First-principles data

Sm3Rh4Sn13 [Pm-3n] | r2SCAN meta-GGA | wavelength (dip in reflectance): 600 nm | reflectance (dip in reflectance): 58 %
Mn2 O6 Sr3 [I4/mmm] | r2SCAN+U | highest phonon frequency: 749 cm-1 | highest longitudinal phonon frequency at gamma: 693 cm-1 | mean phonon frequency: 298 cm-1 | Debye temperature of the mean phonon frequency: 571 K | widest phonon gap: 0 cm-1 | zero point energy: 55.3 meV/atom
F2 O1 Tc1 [Pnna] | r2SCAN meta-GGA | hole mass (along b): 0.86 m_e | hole mass (along c): 11 m_e | hole mass (along a): 26 m_e
FeSi4As4 [P1] | r2SCAN meta-GGA | shear modulus: 81.2 GPa | Young's modulus: 191 GPa | Poisson ratio: 0.18 | density: 4.81 g/cm³ | hydrostatic bulk modulus: 99.4 GPa | universal anisotropy index: 0.37